DFT results

[PET-MAD-S 1.6 (machine-learned potential)] CsRbBr2F2 (I4mm): cell volume V = 348.4 Å³, number of formula units Z = 2
[DFT-r2SCAN] KLaZr2O6 (Cm): cell volume V = 278.8 Å³, number of atoms in the cell = 20
[BEEF-vdW] monoclinic Pt2PdRh3La3Ca3 (#5): cell volume V (Z = 2) = 581.7 Å³
[PET-MAD-S 1.6 (machine-learned potential)] orthorhombic InAu3Cu5 (#44): cell volume V = 264.3 Å³, number of atoms in the cell = 18
[DFT (LDA)] CdGaBiTe (Cm): cell volume V (8 atoms) = 256.0 Å³, volume per atom = 32.00 Å³
[rev-vdW-DF2] monoclinic AsNS2F6 (#12): cell volume V = 319.4 Å³, number of atoms in the cell = 20
[PET-OMat-S (machine-learned potential)] hexagonal Pb2W (#180): cell volume V (Z = 3) = 203.8 Å³
[EAM (force field)] TiCu3 (Pmmn): cell volume V = 106.1 Å³, number of atoms in the cell = 8, volume per atom = 13.27 Å³
[SevenNet-0 (machine-learned potential)] triclinic Pb2CaO5 (#2): cell volume V (Z = 2) = 245.3 Å³, volume per atom = 15.33 Å³
[DFT-PBEsol] wurtzite ZnS (P63mc): cell volume V (4 atoms) = 77.00 Å³
[MEAM (force field)] orthorhombic Co3Mn (#65): cell volume V = 90.04 Å³, number of atoms in the cell = 8
[optB88-vdW] trigonal Zn3Hg2MgSe6 (#156): cell volume V (12 atoms) = 315.1 Å³